Ga₃V₁₃ (space group Amm2) by r²SCAN => rigidity modulus 73.2 GPa, Young's modulus of elasticity 188 GPa, Poisson ratio 0.28, density 6.57 g/cm3, B 143 GPa, universal anisotropy 0.22
Ag2S2O7 (space group P-1), (010) surface, ending in O over O by r²SCAN => surface energy σ 0.30 J m⁻²
W₂InKO₈ (space group P3̄m1) by r²SCAN (remark: doubtful) => CBM effective mass 2.64 m_0
wurtzite-derived Mg₂SbN₃ (space group Cmc2₁), (010)-oriented surface by r²SCAN => surface energy σ 1.53 J m⁻²
In₂MgS₄ (space group P4̄2m) by r²SCAN => min. optical phonon freq. at Γ (imag. as negative) 67.64 cm-1
Sn₂AlY (space group P4/mmm), neutral Alᵢ, 32-site supercell by r²SCAN => density of states within about 0.4 eV of the Fermi energy 0.395 states/eV per atom
VTi (space group P4/nmm) by r²SCAN => principal EFG component V_zz at the Ti site 1.59 ×10²¹ V/m², quadrupole asymmetry parameter for titanium 0.73, Ti quadrupolar coupling constant C_Q (absolute value) 9.52 MHz, highest pure quadrupole resonance frequency of titanium 1.92 MHz, principal EFG component V_zz at the V site 0.70 ×10²¹ V/m², quadrupole asymmetry parameter for vanadium 0.71
Pd₄Nb₅As₄ (space group I4/m) by r²SCAN (remark: metallic, and in good metals electrons carry most of the heat) => electronic thermal conductivity at 300 K from the Wiedemann–Franz law (PBEsol) 8.3 W m⁻¹ K⁻¹, Pugh ratio (K/G) 2.98, v_l 5.28 km s⁻¹, shear wave velocity 2.54 km s⁻¹, mean sound speed 2.86 km s⁻¹, Debye temperature (Θ_D) 336 K, minimum phonon thermal conductivity 0.90 W m⁻¹ K⁻¹
Ni₆Ca₅Ge₆ (space group Im3̄m) by r²SCAN => average net Bader charge per Ca atom 1.36 e, average net Bader charge per Ni atom -0.39 e, average net Bader charge per Ge atom -0.74 e
InAsS₃ (space group C2/m), in the InSbS₃ lattice by r²SCAN+D3(BJ) => min. optical phonon freq. at Γ (imag. as negative) -155.0 cm-1
BaLaTe2 (space group P4/mmm) by MACE-MPA-0 (machine-learned potential) (remark: without LO-TO splitting) => maximum zone-center phonon frequency (no LO-TO splitting) 139 cm-1
CaRhIr (space group Imma) by r²SCAN => ρλ along the worst axis 15.3 ×10⁻¹⁶ Ω m²
PaLiRbS₃ (space group P2₁/m) by r²SCAN+rVV10 => electron density-of-states effective mass 8.9 m_0, CB effective density of states at 300 K 6.7e+20 per cm³, energy separation to the next conduction band of the same spin 0.06 eV, density-of-states mass m_d* for holes 20 m_0, N_v at 300 K 2.2e+21 per cm³, energy separation to the next valence band of the same spin 0.08 eV
CsRb2VO4 (space group Pmn21) by r²SCAN => average volume per atom 23.2 Å^3/atom
Sn₂Na₃ClF₆ (space group R3̄c) by BLYP => ΔE_f -2.48 eV per atom
P(010) (Cmce)/CuInO₂(011̄2) (R3̄m) by r²SCAN+rVV10 => work of separation 0.49 J m⁻², minimum distance across the interface d_min 2.77 Å, interface dipole potential -0.13 eV
Sn₃Co₂Te₃ (space group R3̄) by r²SCAN shifted to the HSE06 gap => n_o(589 nm) 5.58, n (E ∥ c, λ = 589 nm) 5.66
a-C:H (33 at.% H, mass density 2.518 g cm⁻³) by r²SCAN+rVV10 (remark: a learned potential made the glass; the glass is under strong stress) => constant-volume specific heat (harmonic approximation, 100 K) 0.0932 J/(g K), constant-volume specific heat (harmonic approximation, 150 K) 0.227 J/(g K), constant-volume specific heat (harmonic approximation, 200 K) 0.393 J/(g K), constant-volume specific heat (harmonic approximation, 250 K) 0.578 J/(g K), constant-volume specific heat (harmonic approximation, 300 K) 0.772 J/(g K), constant-volume specific heat (harmonic approximation, 400 K) 1.14 J/(g K)
ordered AlGaS₀.₅Se₂.₅ (space group Cm) by rev-vdW-DF2 => ΔE_f -0.69 eV per atom
CaLiBN₂ (space group I4̄m2) by GGA-PBEsol => average volume per atom 15.9 Å^3/atom
MgV5O12 (space group P1), at 300 K by r²SCAN+U => median mean free path of heat-carrying phonons 7.9 nm, median speed of heat-carrying phonons 2.8 km s⁻¹, median phonon lifetime (heat-carrying modes) 2.9 ps
PdSr₂O₃ (space group Immm), (001)-oriented surface by r²SCAN+rVV10 => E_vac − E_VBM 3.01 eV
KCo2CrCl8 (space group R-3) by r²SCAN+U+rVV10 => Curie point 48 K, molecular-field ordering temperature 84 K, paramagnetic Curie temperature θ_p -77 K, magnon bandwidth W 21 meV, magnon stiffness 80 meV Å², exchange stiffness 0.34 pJ/m
NiFeTi₂Sb₂ (space group R3m), hole transport by r²SCAN + SOC (remark: The undoped crystal's own electrons and holes change the coefficient by 10 μV/K or more up to 10¹⁹ per cm³ at 900 K, and the second set's often at heavier doping and lower temperature too. Those values hang on the gap, and on giving electrons and holes the same relaxation time. HSE06 gives these bands a gap of 1.50 eV) => max. power factor/τ (T = 300 K) 16 ×10¹⁰ W/(m K² s), max. power factor/τ (T = 600 K) 43 ×10¹⁰ W/(m K² s), max. power factor/τ (T = 900 K) 55 ×10¹⁰ W/(m K² s)